DFT results

formula & observed & theory & constant-pressure heat capacity C$_p$ at 300 K (HSE06) [J/(mol K)] \\
\hline
calcium-ferrite-type CaCr$_2$O$_4$ & CaCr2O4 (phase not stated): heat capacity 146.65 J/(mol K) (298 K) & hybrid HSE06, quasi-harmonic to first order, at constant pressure, with the electrons' part, if any & 130.2 \\